MgScCu2 [P4/mmm] / LDA / unit-cell volume (4 atoms) 61.29 Å³